First-principles data

## PdAgC$_4$N$_4$ (space group Cmcm)
r2SCAN+rVV10 results
calculated band gap: 0.00 eV

## amorphous Si$_{0.7}$Hf$_{0.3}$O$_2$ on ML WSe$_2$
r²SCAN results
remark: a learned potential made the glass; this method failed its lab check
dielectric film density: 3.711 g/cc
high-frequency dielectric constant of the insulator: 2.463